Calculated properties

chalcopyrite CuGaTe2 | r2SCAN + SOC (remark: The undoped crystal's own electrons and holes change the coefficient by 10 μV/K or more up to 10¹⁹ per cm³ at 900 K, and the second set's often at heavier doping and lower temperature too. Those values hang on the gap, and on giving electrons and holes the same relaxation time. r2SCAN usually makes a gap too narrow. HSE06 gives these bands a gap of 1.18 eV) | undoped Seebeck coefficient at 600 K in the density-of-states scattering model: -484 uV/K | undoped Seebeck coefficient at 900 K in the density-of-states scattering model: -286 uV/K
strontium calcium zinc nitride SrCaZnN2 (space group I4mm, tetragonal) | hybrid DFT (HSE06) | volume per atom: 17.7 Å³ per atom
barium silicide BaSi (space group Cmcm, orthorhombic) | DFT (r2SCAN) | volume per atom: 31.6 Å³ per atom
hcp Sc (space group P63/mmc) | r2SCAN0 | B0: 62 GPa [measured: bulk modulus = 56.6 GPa (α, close-packed hexagonal, 300 K)]
CaMg5P4 (space group P-3m1), +2.4% biaxial strain in the (0001) plane, other dimensions held | hybrid DFT (HSE06) | frequency of the lowest Γ-point optical mode (negative values denote imaginary frequencies): 80.21 cm-1
SrCd2Ga2 (space group I4/mmm) | DFT (r2SCAN) | volume-specific absorption cross-section σ_abs/V of a small sphere in H₂O (400–700 nm): 15 μm²/μm³ | volume-specific absorption cross-section σ_abs/V of a small sphere in H₂O (700–1350 nm): 8.4 μm²/μm³
Fm-3m InTe(100) on P21/c Ba2TiO4(001), fit 2 | r2SCAN+rVV10 with HSE06 band edges (remark: this method failed a lab check: a barrier's change between two metals on one substrate) | n-SBH: 3.29 eV | p-SBH: 2.48 eV
ScAlO3 perovskite (space group Pnma) | hybrid DFT (HSE06) | high-frequency dielectric constant: 3.88 | RI: 1.97 | optical anisotropy Δn: 0.046 | reflectance R (hν < Eg): 0.106 | electronic dipole polarizability: 5.42 Å³ per formula unit
W-Pd compound WPd8 (space group I4/mmm, tetragonal) | DFT (r2SCAN) | n(W 5d) per atom summed over filled states: 4.5 | W 5d-band center vs. EF (occupied states): -3.68 eV | n(Pd 4d) per atom summed over filled states: 9.2 | Pd 4d-band center vs. EF (occupied states): -2.97 eV
Ga2TaNb2S6 (space group R32) | r2SCAN+rVV10 | free-carrier plasma energy without interband screening: 2.24 eV | minimum Drude plasma frequency over polarization directions: 0.40 eV | lowest-energy plasmon: 20.29 eV | solar energy absorption of an opaque layer: 66 % | VLT (10 nm film): 39 % | spectral width of the hyperbolic regime: 0.39 eV
substitutional B on the Ge site at the GeO2/Ge(111) interface, 2D concentration of 1.79×10¹⁴ atoms per cm² | hybrid DFT (HSE06) (remark: an idealized interface; this method failed its lab check) | interface segregation energy E_seg with respect to bulk Ge: -1.81 eV
ilmenite-type NaNbO3 (space group R-3, rhombohedral), under biaxial strain of +2% in the (0001) plane, other dimensions fixed | DFT (PBEsol) | frequency of the lowest Γ-point optical mode (negative values denote imaginary frequencies): 146.8 cm-1 | mean high-frequency relative permittivity: 3.986 | orientationally averaged refractive index in the long-wavelength limit: 1.996 | birefringence Δn (ne − no): -0.428
Zr-Ti-In compound ZrTi2In4 (space group I4/mmm, tetragonal) | DFT (r2SCAN) | n(In 5p) per atom summed over filled states: 2.3 | In 5p-band center vs. EF (occupied states): -3.10 eV
MgZn2S2Te (space group Imm2, orthorhombic) | hybrid DFT (HSE06) | theoretical widest DOS gap near the Fermi level EF: 2.068 eV | theoretical HOMO-LUMO energy gap ΔEHL: 2.068 eV
Hf2VS4Se2 (space group Cm) | MGGAC | electronic DOS in a window of about ±0.2 eV centered on the Fermi energy: 0.160 states/eV per atom | degree of spin polarisation around EF: 78.29 % | maximum atom-resolved spin moment: 1.223 Bohr magnetons
hafnium vanadium oxide HfVO4 (space group P2/c, monoclinic) | r2SCAN+U | B/G: 2.36 | compressional wave velocity: 6.96 km/s | vt: 3.62 km/s | average elastic wave velocity vm: 4.05 km/s | TD: 555 K | minimum lattice contribution to the thermal conductivity: 1.7 W/(m·K)